Calculated properties

DFT-r2SCAN run on Ta2WFe in Fm-3m, No. 225 finished: flat-surface absorptance averaged over the solar spectrum = 38 %, visible light transmittance of a film 10 nm thick = 11 %, negative of the ratio of the real to the imaginary part of the permittivity at 633 nm = 0.00, power reflection coefficient at 633 nm = 62 %, mean imaginary relative permittivity ε″ due to interband transitions in the 800–2500 nm range = 48.0, mean absorption cross section per unit volume of a small sphere in water at wavelengths from 700 to 1350 nm = 3.2 μm² per μm³